{"compound": "VW5Mo2", "space_group": "I4/mmm", "method": "r²SCAN", "Im ε_inter at ħω = 0.5 eV": 25, "Im ε_inter at ħω = 0.75 eV": 26, "Im ε_inter at ħω = 1 eV": 29, "Im ε_inter at ħω = 1.25 eV": 34, "Im ε_inter at ħω = 1.5 eV": 34, "Im ε_inter at ħω = 2 eV": 24}
{"compound": "CaAg4Zn", "space_group": "Pmma", "method": "r²SCAN", "Im ε_inter at ħω = 0.5 eV": 99, "Im ε_inter at ħω = 0.75 eV": 72, "Im ε_inter at ħω = 1 eV": 52, "Im ε_inter at ħω = 1.25 eV": 29, "Im ε_inter at ħω = 1.5 eV": 18, "Im ε_inter at ħω = 2 eV": 8.3}
{"compound": "Y3Mg2AgAu3", "space_group": "Amm2", "method": "r²SCAN", "Im ε_inter at ħω = 0.5 eV": 89, "Im ε_inter at ħω = 0.75 eV": 48, "Im ε_inter at ħω = 1 eV": 33, "Im ε_inter at ħω = 1.25 eV": 22, "Im ε_inter at ħω = 1.5 eV": 15, "Im ε_inter at ħω = 2 eV": 18}
{"compound": "NiCu3", "space_group": "R-3m", "method": "r²SCAN", "Im ε_inter at ħω = 3 eV": 8.7, "Im ε_inter at ħω = 5 eV": 5.4}
{"compound": "Rh4Pd2In2C", "space_group": "P4/mmm", "method": "r²SCAN", "Im ε_inter at ħω = 0.5 eV": 53, "Im ε_inter at ħω = 0.75 eV": 40, "Im ε_inter at ħω = 1 eV": 36, "Im ε_inter at ħω = 1.25 eV": 34, "Im ε_inter at ħω = 1.5 eV": 38, "Im ε_inter at ħω = 2 eV": 24}
{"compound": "MgTaCo4", "space_group": "F-43m", "method": "r²SCAN", "Im ε_inter at ħω = 0.5 eV": 97, "Im ε_inter at ħω = 0.75 eV": 56, "Im ε_inter at ħω = 1 eV": 53, "Im ε_inter at ħω = 1.25 eV": 54, "Im ε_inter at ħω = 1.5 eV": 28, "Im ε_inter at ħω = 2 eV": 21}
{"compound": "SrPd5P3", "space_group": "Cmcm", "method": "r²SCAN", "Im ε_inter at ħω = 3 eV": 8.4, "Im ε_inter at ħω = 5 eV": 5.8}
{"compound": "Hf3Cu4Si6", "space_group": "I4/mmm", "method": "r²SCAN", "Im ε_inter at ħω = 3 eV": 16, "Im ε_inter at ħω = 5 eV": 11}
{"compound": "ZnIn2Ga6", "space_group": "P2/m", "method": "r²SCAN", "Im ε_inter at ħω = 3 eV": 8.8, "Im ε_inter at ħω = 5 eV": 1.6}
{"compound": "Nd3Tl", "space_group": "Pm-3m", "method": "r²SCAN", "Im ε_inter at ħω = 0.5 eV": 46, "Im ε_inter at ħω = 0.75 eV": 38, "Im ε_inter at ħω = 1 eV": 38, "Im ε_inter at ħω = 1.25 eV": 34, "Im ε_inter at ħω = 1.5 eV": 38, "Im ε_inter at ħω = 2 eV": 22}
{"compound": "NiZn2Ga", "space_group": "P6_3/mmc", "method": "r²SCAN", "Im ε_inter at ħω = 3 eV": 18, "Im ε_inter at ħω = 5 eV": 10}
{"compound": "Sc8Ge3SeS4", "space_group": "R-3m", "method": "r²SCAN", "Im ε_inter at ħω = 0.5 eV": 9.3, "Im ε_inter at ħω = 0.75 eV": 9.7, "Im ε_inter at ħω = 1 eV": 9.3, "Im ε_inter at ħω = 1.25 eV": 9.8, "Im ε_inter at ħω = 1.5 eV": 11, "Im ε_inter at ħω = 2 eV": 13}
{"compound": "SrCo2B2", "space_group": "I4/mmm", "method": "r²SCAN", "Im ε_inter at ħω = 0.5 eV": 28, "Im ε_inter at ħω = 0.75 eV": 21, "Im ε_inter at ħω = 1 eV": 18, "Im ε_inter at ħω = 1.25 eV": 14, "Im ε_inter at ħω = 1.5 eV": 11, "Im ε_inter at ħω = 2 eV": 14}
{"compound": "Sc4RhPt2Ag", "space_group": "R-3m", "method": "r²SCAN", "Im ε_inter at ħω = 3 eV": 5.5, "Im ε_inter at ħω = 5 eV": 11}
{"compound": "MnRuAl2", "space_group": "P4/mmm", "method": "r²SCAN", "Im ε_inter at ħω = 3 eV": 15, "Im ε_inter at ħω = 5 eV": 6.6}
{"compound": "CaPd2Au5", "space_group": "Pbam", "method": "r²SCAN", "Im ε_inter at ħω = 0.5 eV": 74, "Im ε_inter at ħω = 0.75 eV": 54, "Im ε_inter at ħω = 1 eV": 34, "Im ε_inter at ħω = 1.25 eV": 23, "Im ε_inter at ħω = 1.5 eV": 20, "Im ε_inter at ħω = 2 eV": 15}
{"compound": "PdBi2", "space_group": "Fm-3m", "method": "r²SCAN+rVV10", "Im ε_inter at ħω = 3 eV": 8.5, "Im ε_inter at ħω = 5 eV": 10}
{"compound": "YAuIn2", "space_group": "I4/mmm", "method": "r²SCAN", "Im ε_inter at ħω = 3 eV": 9.3, "Im ε_inter at ħω = 5 eV": 6.2}
{"compound": "ScZnGa2", "space_group": "P4/mmm", "method": "r²SCAN", "Im ε_inter at ħω = 0.5 eV": 19, "Im ε_inter at ħω = 0.75 eV": 19, "Im ε_inter at ħω = 1 eV": 19, "Im ε_inter at ħω = 1.25 eV": 20, "Im ε_inter at ħω = 1.5 eV": 27, "Im ε_inter at ħω = 2 eV": 39}
{"compound": "Fe2CrAl", "space_group": "P4/mmm", "method": "r²SCAN", "Im ε_inter at ħω = 0.5 eV": 39, "Im ε_inter at ħω = 0.75 eV": 54, "Im ε_inter at ħω = 1 eV": 46, "Im ε_inter at ħω = 1.25 eV": 33, "Im ε_inter at ħω = 1.5 eV": 24, "Im ε_inter at ħω = 2 eV": 26}
{"compound": "BaAgZn2", "space_group": "Pmmn", "method": "r²SCAN", "Im ε_inter at ħω = 3 eV": 7.1, "Im ε_inter at ħω = 5 eV": 3.7}
{"compound": "SrPdSi2", "space_group": "Cmcm", "method": "r²SCAN", "Im ε_inter at ħω = 0.5 eV": 39, "Im ε_inter at ħω = 0.75 eV": 32, "Im ε_inter at ħω = 1 eV": 22, "Im ε_inter at ħω = 1.25 eV": 14, "Im ε_inter at ħω = 1.5 eV": 11, "Im ε_inter at ħω = 2 eV": 9.0}
{"compound": "SrRh4In2Ge4", "space_group": "I-42m", "method": "r²SCAN", "Im ε_inter at ħω = 3 eV": 20, "Im ε_inter at ħω = 5 eV": 9.1}
{"compound": "CaLa3Si8", "space_group": "P-4m2", "method": "r²SCAN", "Im ε_inter at ħω = 3 eV": 14, "Im ε_inter at ħω = 5 eV": 8.6}
{"compound": "Cs4Hg3Br10", "space_group": "I4/mmm", "method": "r²SCAN+rVV10", "Im ε_inter at ħω = 3 eV": 1.8, "Im ε_inter at ħω = 5 eV": 1.4}
{"compound": "La3Se2S", "space_group": "P-3m1", "method": "r²SCAN+rVV10", "Im ε_inter at ħω = 0.5 eV": 19, "Im ε_inter at ħω = 0.75 eV": 7.3, "Im ε_inter at ħω = 1 eV": 3.9, "Im ε_inter at ħω = 1.25 eV": 2.5, "Im ε_inter at ħω = 1.5 eV": 2.3, "Im ε_inter at ħω = 2 eV": 2.0}
{"compound": "Ta4RuRh5", "space_group": "P-1", "method": "r²SCAN", "Im ε_inter at ħω = 0.5 eV": 80, "Im ε_inter at ħω = 0.75 eV": 51, "Im ε_inter at ħω = 1 eV": 37, "Im ε_inter at ħω = 1.25 eV": 33, "Im ε_inter at ħω = 1.5 eV": 31, "Im ε_inter at ħω = 2 eV": 31}
{"compound": "MnFe3", "space_group": "I4/mmm", "method": "r²SCAN", "Im ε_inter at ħω = 3 eV": 15, "Im ε_inter at ħω = 5 eV": 6.7}
{"compound": "CaCoRhSi2", "space_group": "I-4m2", "method": "r²SCAN", "Im ε_inter at ħω = 0.5 eV": 28, "Im ε_inter at ħω = 0.75 eV": 35, "Im ε_inter at ħω = 1 eV": 21, "Im ε_inter at ħω = 1.25 eV": 25, "Im ε_inter at ħω = 1.5 eV": 24, "Im ε_inter at ħω = 2 eV": 13}
{"compound": "La3Au4Ga2", "space_group": "C2/m", "method": "r²SCAN", "Im ε_inter at ħω = 3 eV": 7.3, "Im ε_inter at ħω = 5 eV": 8.4}
{"compound": "TaNiPtZn", "space_group": "F-43m", "method": "r²SCAN", "Im ε_inter at ħω = 3 eV": 16, "Im ε_inter at ħω = 5 eV": 7.7}
{"compound": "La6RuAu5", "space_group": "Immm", "method": "r²SCAN", "Im ε_inter at ħω = 3 eV": 7.4, "Im ε_inter at ħω = 5 eV": 9.4}